{"compound": "Zr2Sc16As6P9S3", "space_group": "P-1, no. 2", "system": "middle pair", "method": "HSE06", "remark": "doubtful: it includes the strain energy of another functional's geometry", "pair interaction energy E_int (negative values indicate attraction) [eV]": -0.042}
{"compound": "Zr6V5BiC2", "space_group": "R3m, no. 160", "system": "far pair", "method": "optB88-vdW", "remark": "doubtful: it includes the strain energy of another functional's geometry", "pair interaction energy E_int (negative values indicate attraction) [eV]": 0.517}
{"compound": "Ag10Au2AlSn3", "space_group": "Pmm2, no. 25", "system": "far pair", "method": "HSE06", "remark": "doubtful: it includes the strain energy of another functional's geometry", "pair interaction energy E_int (negative values indicate attraction) [eV]": 0.162}